Calculated properties

formula & symmetry & theory & unit cell volume [Å³] & number of atoms in the cell & volume per atom [Å³] \\
\hline
Ba2ZrSnO6 & Fm-3m & r²SCAN & 578.3 & 40 & 14.46 \\